Computed values

crystal, space group, system, theory, remark, E_vac − E_F [eV]
PaCl₄, "I4₁/amd, tetragonal", "(001) face, film thickness 9.4 Å", DFT (PBEsol), doubtful, 4.50
Ni2CuZn3, P4/mmm, "(100) surface, ending in half a plane of Zn over Ni2Cu", r2SCAN meta-GGA, -, 4.28
La2NiSb, Pnma, "(010) surface, 9.0 Å film", r2SCAN meta-GGA, -, 3.05
Ti₃NaN₄, "R3̄m, rhombohedral", (0001) face, r2SCAN meta-GGA, -, 2.63
Co₂AsTe₂, -, "two-dimensional crystal, two monolayers in the same orientation, tellurium above cobalt", DFT-LDA, -, 4.83
SnPd₂Se₃, "P3̄m1, trigonal", "(0001) face, film thickness 15.0 Å", r2SCAN meta-GGA, -, 4.75
Hf₂S, "P3̄m1, trigonal", "(101̄0) face, Hf-terminated, with Hf beneath", r2SCAN meta-GGA, -, 3.72
Sn₃Zn₃Cu₆Se₄S₈, "Cm, monoclinic", "(010) face, Zn₃Sn₃Se₄S₂-terminated, with Cu₆S₆ beneath", r2SCAN meta-GGA, -, 5.40